Compound, Symmetry, System, Theory, Result
monoclinic C16H28CuN2O2, No. 15, (100) in-plane biaxial strain of -2.25%, r²SCAN+D4, max. atomic spin moment m_s 0.614 Bohr magnetons
orthorhombic TlNa2PO4, No. 44, -, DFT (PBEsol), directionally averaged hole effective mass (harmonic mean) 1.059 m₀
hexagonal NiDy2As2, No. 194, -, r2SCAN meta-GGA, Dy 5d contribution to N(E_F) in states per eV per Dy atom 0.33; Ni 3d contribution to N(E_F) in states per eV per Ni atom 0.25; As 4s contribution to N(E_F) in states per eV per As atom 0.001; As 4p contribution to N(E_F) in states per eV per As atom 0.072
δ-SnAu, No. 194, "under biaxial strain of +2% in the (0001) plane, other dimensions fixed", LDA (VWN), average DOS within approximately ±0.2 eV of the Fermi level 0.341 states/eV per atom; mean Fermi velocity ⟨v_F⟩ 11.32 10⁵ m/s